* SrMgZnTeO$_{6}$ [P$\bar{3}$]: r²SCAN unit cell volume (20 atoms) 275.6 Å³